Computed values

## Zn5Al7 (space group Pmm2, No. 25)
r2SCAN meta-GGA results
lightness in the CIE L*a*b* color space: 93
CIELAB a*: -2
colour coordinate b*: -3
CIELAB chroma C*: 3

## HfZrBiAs (space group P-6m2)
r2SCAN meta-GGA results
lightness in the CIE L*a*b* color space: 73
CIELAB a*: 3
colour coordinate b*: -5
CIELAB chroma C*: 5

## MgInGa (space group F-43m, No. 216)
r2SCAN meta-GGA results
lightness in the CIE L*a*b* color space: 85
CIELAB a*: -8
colour coordinate b*: -6
CIELAB chroma C*: 10

## Zn11Sn (space group I41/amd)
r2SCAN meta-GGA results
lightness in the CIE L*a*b* color space: 93
CIELAB a*: 0.00
colour coordinate b*: 0.00
CIELAB chroma C*: 1

## Mg3Bi (space group P6_3/mmc, No. 194)
r2SCAN meta-GGA results
lightness in the CIE L*a*b* color space: 86
CIELAB a*: -3
colour coordinate b*: -2
CIELAB chroma C*: 4

## Sr2Pd2As (space group C2/m)
r2SCAN+rVV10 results
lightness in the CIE L*a*b* color space: 73
CIELAB a*: -3
colour coordinate b*: 1
CIELAB chroma C*: 3

## Th2SbN2 (space group I4/mmm, No. 139)
r2SCAN meta-GGA results
lightness in the CIE L*a*b* color space: 52
CIELAB a*: 0.00
colour coordinate b*: -15
CIELAB chroma C*: 15

## Pd5In6 (space group Immm, No. 71)
r2SCAN meta-GGA results
lightness in the CIE L*a*b* color space: 77
CIELAB a*: 1
colour coordinate b*: 4
CIELAB chroma C*: 4

## Y4PtZn (space group F-43m, No. 216)
r2SCAN meta-GGA results
lightness in the CIE L*a*b* color space: 80
CIELAB a*: -2
colour coordinate b*: -4
CIELAB chroma C*: 4

## ZrTiNi (space group Pnma, No. 62)
r2SCAN meta-GGA results
lightness in the CIE L*a*b* color space: 77
CIELAB a*: 1
colour coordinate b*: -1
CIELAB chroma C*: 2

## SrY2Ir9 (space group R-3m, No. 166)
r2SCAN meta-GGA results
lightness in the CIE L*a*b* color space: 84
CIELAB a*: 0.00
colour coordinate b*: 4
CIELAB chroma C*: 4

## Cu6TiVSe8 (space group P-4m2)
r2SCAN meta-GGA results
lightness in the CIE L*a*b* color space: 60
CIELAB a*: 8
colour coordinate b*: -5
CIELAB chroma C*: 9

## LuPdCuCd (space group F-43m, No. 216)
r2SCAN meta-GGA results
lightness in the CIE L*a*b* color space: 86
CIELAB a*: 4
colour coordinate b*: 38
CIELAB chroma C*: 38

## Pt6ZnIn (space group P4/mmm, No. 123)
r2SCAN meta-GGA results
lightness in the CIE L*a*b* color space: 86
CIELAB a*: -7
colour coordinate b*: 6
CIELAB chroma C*: 9

## K3Ag2PdCl9 (space group P-3m1, No. 164)
r2SCAN+rVV10 results
lightness in the CIE L*a*b* color space: 64
CIELAB a*: 2
colour coordinate b*: 32
CIELAB chroma C*: 32

## CaNiRh2B (space group P4/mmm, No. 123)
r2SCAN meta-GGA results
lightness in the CIE L*a*b* color space: 82
CIELAB a*: -1
colour coordinate b*: 0.00
CIELAB chroma C*: 1

## Sr2Pd2Cu (space group Immm, No. 71)
r2SCAN meta-GGA results
lightness in the CIE L*a*b* color space: 72
CIELAB a*: 3
colour coordinate b*: 2
CIELAB chroma C*: 3

## Fe6GaSi (space group P4/mmm)
r2SCAN meta-GGA results
lightness in the CIE L*a*b* color space: 77
CIELAB a*: 1
colour coordinate b*: 0.00
CIELAB chroma C*: 1

## TaRh5In4 (space group P4/mmm, No. 123)
r2SCAN meta-GGA results
lightness in the CIE L*a*b* color space: 76
CIELAB a*: -1
colour coordinate b*: 4
CIELAB chroma C*: 4

## YCdIn (space group P63mc)
r2SCAN meta-GGA results
lightness in the CIE L*a*b* color space: 76
CIELAB a*: 4
colour coordinate b*: 3
CIELAB chroma C*: 5

## Ca3RhN3 (space group P6_3/m, No. 176)
r2SCAN meta-GGA results
lightness in the CIE L*a*b* color space: 59
CIELAB a*: -3
colour coordinate b*: -4
CIELAB chroma C*: 5

## Sc2AuS (space group Cmcm)
r2SCAN meta-GGA results
lightness in the CIE L*a*b* color space: 72
CIELAB a*: 5
colour coordinate b*: 12
CIELAB chroma C*: 13

## Sc2Pd2Au (space group C2/c)
r2SCAN meta-GGA results
lightness in the CIE L*a*b* color space: 74
CIELAB a*: 1
colour coordinate b*: 6
CIELAB chroma C*: 6

## NaPt3B (space group P6/mmm, No. 191)
r2SCAN meta-GGA results
lightness in the CIE L*a*b* color space: 82
CIELAB a*: 1
colour coordinate b*: 1
CIELAB chroma C*: 1

## Sc3Rh2In3 (space group P-62m, No. 189)
r2SCAN meta-GGA results
lightness in the CIE L*a*b* color space: 77
CIELAB a*: 1
colour coordinate b*: 4
CIELAB chroma C*: 4

## HfZrBi (space group P4/nmm, No. 129)
r2SCAN meta-GGA results
lightness in the CIE L*a*b* color space: 76
CIELAB a*: 0.00
colour coordinate b*: 1
CIELAB chroma C*: 1

## Bi2SbSe4 (space group C2/m, No. 12)
r2SCAN+rVV10 results
lightness in the CIE L*a*b* color space: 76
CIELAB a*: -2
colour coordinate b*: -4
CIELAB chroma C*: 4

## KTl2IrBr8 (space group P2/m, No. 10)
r2SCAN+rVV10 results
lightness in the CIE L*a*b* color space: 44
CIELAB a*: 5
colour coordinate b*: -5
CIELAB chroma C*: 7

## CoPdZn2 (space group P4/mmm, No. 123)
r2SCAN meta-GGA results
lightness in the CIE L*a*b* color space: 77
CIELAB a*: 1
colour coordinate b*: 6
CIELAB chroma C*: 6

## cubic Sc3In
r2SCAN meta-GGA results
lightness in the CIE L*a*b* color space: 78
CIELAB a*: 4
colour coordinate b*: 16
CIELAB chroma C*: 17

## Ca2MgRh2In3 (space group Cm, No. 8)
r2SCAN meta-GGA results
lightness in the CIE L*a*b* color space: 78
CIELAB a*: 2
colour coordinate b*: 6
CIELAB chroma C*: 6

## LaFe2Si2 (space group I4/mmm, No. 139)
r2SCAN meta-GGA results
lightness in the CIE L*a*b* color space: 74
CIELAB a*: 0.00
colour coordinate b*: 2
CIELAB chroma C*: 2